Simulation summary

* La2ON (R-3m, #166): r²SCAN 450 nm reflectance 11 %, 550 nm reflectance 1 %, 633 nm reflectance 72 %, 650 nm reflectance 78 %
* SrMg2ZnGe (I4mm): r²SCAN 450 nm reflectance 51 %, 550 nm reflectance 61 %, 633 nm reflectance 60 %, 650 nm reflectance 59 %
* La5Pb3P (P63/mcm): r²SCAN 450 nm reflectance 42 %, 550 nm reflectance 47 %, 633 nm reflectance 46 %, 650 nm reflectance 46 %
* Cu3FeS4 (P-43m): r²SCAN 450 nm reflectance 26 %, 550 nm reflectance 33 %, 633 nm reflectance 36 %, 650 nm reflectance 37 %
* CaHf3Zr2N6 (C2/m): r²SCAN 450 nm reflectance 21 %, 550 nm reflectance 72 %, 633 nm reflectance 79 %, 650 nm reflectance 79 %
* Pd4Sr2Sb3P (P-4m2, #115): r²SCAN 450 nm reflectance 25 %, 550 nm reflectance 54 %, 633 nm reflectance 64 %, 650 nm reflectance 65 %
* In8CaLi4 (I4/mmm, #139): r²SCAN 450 nm reflectance 73 %, 550 nm reflectance 71 %, 633 nm reflectance 72 %, 650 nm reflectance 72 %
* Ga2Cu2Ca (P4/nmm, #129): r²SCAN 450 nm reflectance 68 %, 550 nm reflectance 76 %, 633 nm reflectance 75 %, 650 nm reflectance 74 %
* La4Pt2Ag5 (P2/m): r²SCAN 450 nm reflectance 41 %, 550 nm reflectance 47 %, 633 nm reflectance 56 %, 650 nm reflectance 57 %
* Mg3Ir2In2 (R-3m): r²SCAN 450 nm reflectance 48 %, 550 nm reflectance 56 %, 633 nm reflectance 58 %, 650 nm reflectance 58 %
* IrRh6V2 (C2/m, #12): r²SCAN 450 nm reflectance 74 %, 550 nm reflectance 74 %, 633 nm reflectance 74 %, 650 nm reflectance 75 %
* PtMg2LaGe (I4mm, #107): r²SCAN 450 nm reflectance 53 %, 550 nm reflectance 58 %, 633 nm reflectance 62 %, 650 nm reflectance 62 %
* CuPdTe2 (C2/m): r²SCAN 450 nm reflectance 40 %, 550 nm reflectance 57 %, 633 nm reflectance 63 %, 650 nm reflectance 63 %
* Cu2Y2Ca (P4/mbm, #127): r²SCAN 450 nm reflectance 44 %, 550 nm reflectance 62 %, 633 nm reflectance 66 %, 650 nm reflectance 67 %
* Pb4Tl3 (I4/mmm, #139): r²SCAN 450 nm reflectance 72 %, 550 nm reflectance 72 %, 633 nm reflectance 70 %, 650 nm reflectance 70 %
* Mg3ZnSn2 (Ibam): r²SCAN 450 nm reflectance 71 %, 550 nm reflectance 69 %, 633 nm reflectance 61 %, 650 nm reflectance 59 %
* SnAu2Sb (Pmmm, #47): r²SCAN 450 nm reflectance 84 %, 550 nm reflectance 82 %, 633 nm reflectance 77 %, 650 nm reflectance 78 %
* V2Co2Pt (P4/mbm): r²SCAN 450 nm reflectance 65 %, 550 nm reflectance 64 %, 633 nm reflectance 61 %, 650 nm reflectance 61 %
* Pd12Au3Sn (P4/mmm): r²SCAN 450 nm reflectance 57 %, 550 nm reflectance 62 %, 633 nm reflectance 65 %, 650 nm reflectance 66 %
* Al2InPd8 (C2/m, #12): r²SCAN 450 nm reflectance 54 %, 550 nm reflectance 58 %, 633 nm reflectance 61 %, 650 nm reflectance 62 %
* Y2CuZn3Al4 (P-4m2): r²SCAN 450 nm reflectance 54 %, 550 nm reflectance 54 %, 633 nm reflectance 52 %, 650 nm reflectance 52 %
* Ga2AgY6 (Immm, #71): r²SCAN 450 nm reflectance 48 %, 550 nm reflectance 52 %, 633 nm reflectance 51 %, 650 nm reflectance 51 %
* Rh3HfSc2 (Cmmm, #65): r²SCAN 450 nm reflectance 31 %, 550 nm reflectance 38 %, 633 nm reflectance 50 %, 650 nm reflectance 52 %
* AlMg2Sc (Pmmm, #47): r²SCAN 450 nm reflectance 52 %, 550 nm reflectance 58 %, 633 nm reflectance 60 %, 650 nm reflectance 61 %
* PdCoCa2N (P4/mmm, #123): r²SCAN 450 nm reflectance 50 %, 550 nm reflectance 44 %, 633 nm reflectance 49 %, 650 nm reflectance 50 %
* Al2PdNi3Ti2 (P-4m2, #115): r²SCAN 450 nm reflectance 49 %, 550 nm reflectance 47 %, 633 nm reflectance 44 %, 650 nm reflectance 44 %
* Y3Ag3Ga8 (Immm): r²SCAN 450 nm reflectance 59 %, 550 nm reflectance 59 %, 633 nm reflectance 61 %, 650 nm reflectance 61 %
* PdWNb (P4/nmm, #129): r²SCAN 450 nm reflectance 58 %, 550 nm reflectance 60 %, 633 nm reflectance 59 %, 650 nm reflectance 58 %
* In3Zr5 (Cmmm, #65): r²SCAN 450 nm reflectance 50 %, 550 nm reflectance 53 %, 633 nm reflectance 51 %, 650 nm reflectance 52 %
* SnNi3La3 (P6_3/m, #176): r²SCAN 450 nm reflectance 54 %, 550 nm reflectance 60 %, 633 nm reflectance 61 %, 650 nm reflectance 60 %
* V2FeCo (P4/mmm): r²SCAN 450 nm reflectance 59 %, 550 nm reflectance 55 %, 633 nm reflectance 54 %, 650 nm reflectance 54 %
* Ag2PdMg6 (P-3m1, #164): r²SCAN 450 nm reflectance 77 %, 550 nm reflectance 81 %, 633 nm reflectance 77 %, 650 nm reflectance 75 %